First-principles data

Ca4Cd2SbAsBi2 (Cm) by DFT-r2SCAN => calculated bandgap energy 0.64 eV
AlSb (F-43m) by DFT-HSE06 => calculated bandgap energy 1.78 eV [observed: band gap = 1.62 eV (zincblende)]
Sc2Ti2GaGe (P4mm), 1 + 1 superlattice by AM05 => calculated bandgap energy 0.00 eV
Bi2NiZrO6 (P21/c) by r2SCAN+U => calculated bandgap energy 3.20 eV
Sc2TeS2 (Immm) by r2SCAN+rVV10 => calculated bandgap energy 1.06 eV
GdB2O4(OH) (P21/c) by DFT-HSE06 => calculated bandgap energy 6.81 eV
Sr3MgIn (Cmcm) by HISS => calculated bandgap energy 0.00 eV
Ru2AlP (P4/mmm) by DFT-HSE06 => calculated bandgap energy 0.00 eV